Computed values

At the SevenNet-l3i5 (machine-learned potential) level, ZnReS4 (No. 10) shows a unit-cell volume (6 atoms) of 102.2 Å³. According to DFT (r2SCAN), Zn3V2O8 (No. 15) has a volume of the conventional unit cell (Z = 4) of 636.5 Å³. According to DFT (r2SCAN), Zr6AlGe (No. 2) has a cell volume V (Z = 4) of 679.7 Å³ and a volume per atom of 21.24 Å³. At the rev-vdW-DF2 level, CdI2-type SiS2 shows a volume of the conventional unit cell (3 atoms) of 54.52 Å³ and a volume per atom of 18.17 Å³. At the DFT (r2SCAN) level, cubic perovskite CsHgF3 shows a cell volume V (Z = 1) of 96.45 Å³ and a volume per atom of 19.29 Å³. According to DFT (r2SCAN), Ta2IrGe2 (P4/mbm) has a cell volume (10 atoms) of 160.3 Å³. According to DFT-PBE, B2 NiMn (Pm-3m) has a unit cell volume (Z = 1) of 24.82 Å³ and a volume per atom of 12.41 Å³. According to PBEsol+D3(BJ), Ca8Bi4SO (Cmmm) has a unit cell volume of 754.7 Å³, a number of formula units Z of 2 and a volume per atom of 26.95 Å³. At the DFT-PBEsol level, ScSe (No. 186) shows a unit cell volume of 104.1 Å³ and a number of atoms in the cell of 4. According to r2SCAN+rVV10, AlSbSe3 (No. 36) has a unit-cell volume (Z = 4) of 551.4 Å³. At the r2SCAN+rVV10 level, 2H-MoSe2 (No. 194) shows a unit cell volume of 123.9 Å³ and a number of formula units Z of 2. According to DFT (r2SCAN), ZrCo2 (No. 194) has a conventional cell volume of 167.9 Å³ and a number of formula units Z of 4. According to DFT (r2SCAN), LiHS (No. 198) has a cell volume of 194.0 Å³ and a number of atoms in the cell of 12. According to DFT-PBEsol, La2Se3 (No. 11) has a unit cell volume (10 atoms) of 292.9 Å³. According to DFT (r2SCAN), Pt8Sb6Te2Cl3 (No. 164) has a unit cell volume (19 atoms) of 499.3 Å³. According to mBEEF, K4Rb2Au4BrCl (I-4m2) has a conventional cell volume of 804.7 Å³ and a number of formula units Z of 2. According to DFT (r2SCAN), PbBi7V8O32 (No. 1) has a conventional cell volume of 1280 Å³ and a number of formula units Z of 2. At the DFT (r2SCAN) level, NaAg3S2 (Fd-3m) shows a cell volume (Z = 16) of 1911 Å³. According to DFT (r2SCAN), MgO (No. 194) has a unit cell volume (Z = 6) of 112.8 Å³. According to r2SCAN+SOC, Pt2Pb3 (P-3m1) has a unit-cell volume (5 atoms) of 121.6 Å³. At the HSE12 level, Zn7Cu (No. 69) shows a unit-cell volume of 465.7 Å³, a number of atoms in the cell of 32 and a volume per atom of 14.55 Å³. At the hybrid DFT (HSE06) level, Ca2Te3O8 (No. 15) shows a volume of the conventional unit cell of 978.1 Å³, a number of atoms in the cell of 52 and a volume per atom of 18.81 Å³. At the SevenNet-0 (machine-learned potential) level, ScAl3N4 (Pm-3m) shows a unit cell volume of 74.35 Å³, a number of formula units Z of 1 and a volume per atom of 9.294 Å³. According to PET-MAD-S 1.6+D3(BJ) (machine-learned potential), GaB2N2As (No. 8) has a unit cell volume of 119.2 Å³ and a number of atoms in the cell of 12. According to r2SCAN+rVV10, Y2Bi2NCl (P3m1) has a unit-cell volume (12 atoms) of 294.5 Å³ and a volume per atom of 24.54 Å³. At the DFT-PBEsol level, WNi2 (No. 191) shows a unit cell volume of 35.91 Å³ and a number of atoms in the cell of 3. At the DFT (r2SCAN) level, K2Li14Zr3O14 (No. 71) shows a unit cell volume (Z = 2) of 702.2 Å³. According to PET-OMat-S (machine-learned potential), BaIn (No. 221) has a unit cell volume of 78.48 Å³ and a number of formula units Z of 1. At the DFT-PBE level, vacancy-ordered double perovskite Cs2TiCl6 shows a volume of the unit cell (36 atoms) of 1188 Å³ and a volume per atom of 32.99 Å³. At the DFT (LDA) level, NaAlP2S6 (No. 5) shows a cell volume (20 atoms) of 393.7 Å³ and a volume per atom of 19.69 Å³. At the DFT-PBEsol level, YAlN2 (No. 160) shows a cell volume (hexagonal axes) of 168.6 Å³ and a number of atoms in the cell of 12. At the rev-vdW-DF2 level, CrSi2 (No. 70) shows a unit cell volume of 284.1 Å³ and a number of formula units Z of 8.